Computed values

r²SCAN+rVV10 run on TiTe2 (0001) (P-3m1)/MgAu (100) (Pm-3m), lattice match 4 finished: work of separation = 1.09 J/m², shortest distance across = 2.85 Å, contact potential = 1.62 eV
DFT-r2SCAN run on CrMnPt6 (space group P4/mmm), +2% equibiaxial strain in (110), other strain components zero (remark: doubtful) finished: energy relative to the unstrained cell = 18.24 meV/atom
optB86b-vdW run on CoAl6Si2 (space group P-62m) finished: density of states within about 0.4 eV of the Fermi level = 0.245 states/eV per atom
DFT-r2SCAN run on Mg2AgAu3 (space group P4/mmm) finished: states at Fermi level with spin-orbit coupling = 0.27 per eV per atom
r²SCAN+rVV10 run on CO2 (space group Cmce), at a pressure of 0.5 GPa finished: lowest optical phonon at the zone centre (negative if imaginary) = 71.45 cm⁻¹
PBEsol+DMFT run on Fe3Ge (space group Pm-3m), +1% biaxial strain in the (001) plane finished: largest lasting moment of a d shell in the paramagnet = 1.879 μB, largest instantaneous moment of a d shell = 2.368 μB
DFT-r2SCAN run on Ti3PbN (130) surface (space group Cmcm) finished: surface energy = 1.38 J/m²
HSE06 with spin–orbit coupling run on ordered Mg0.2Cd0.8S (space group R3m), electrons in the conduction band finished: highest power factor over relaxation time (300 K) = 1.8 ×10¹⁰ W/(m K² s), highest power factor over relaxation time (600 K) = 4.8 ×10¹⁰ W/(m K² s), highest power factor over relaxation time (900 K) = 8.0 ×10¹⁰ W/(m K² s)
DFT-PBEsol run on B19 MoPt finished: volume = 14.9 Å³ per atom
DFT-r2SCAN run on YIr6Ge3Si (space group P-6m2) finished: states at the Fermi level per eV per atom of its element (Y 4d) = 0.22, states at the Fermi level per eV per atom of its element (Ir 5d) = 0.44, states at the Fermi level per eV per atom of its element (Ge 4s) = 0.021, states at the Fermi level per eV per atom of its element (Ge 4p) = 0.11, states at the Fermi level per eV per atom of its element (Si 3p) = 0.11
HSEsol run on Cu16Zn8InSn7HTe7Se24 (space group Cm) finished: net moment = 0.00 μB per atom
r²SCAN+rVV10 run on amorphous Ta0.8Ge0.2O2.4 (remark: a learned potential made the glass) finished: electronic dielectric constant = 3.97, static dielectric constant = 17.7